Calculated properties

Compound & Symmetry & Method & Imaginary part of the interband dielectric function at 3 eV & Imaginary part of the interband dielectric function at 5 eV \\
\hline
SrAu₄Ga₄ & P4₂/nmc & r2SCAN meta-GGA & 10 & 4.3 \\